With r2SCAN+rVV10, we obtain for BaAu2S2 (space group I41/amd) a ΔE_hull of 0.0 meV/atom, a cohesive energy (E_coh) of 4.27 eV atom⁻¹, a density ρ of 7.52 g/cm3 and a SOC-corrected formation energy of -1.050 eV atom⁻¹.
Calculations on Li6RbSbO6 (space group No. 166) with r²SCAN yield a ΔE_hull of 0.0 meV/atom, a cohesive energy (E_coh) of 4.14 eV atom⁻¹, a density ρ of 4.02 g/cm3 and a SOC-corrected formation energy of -2.005 eV atom⁻¹.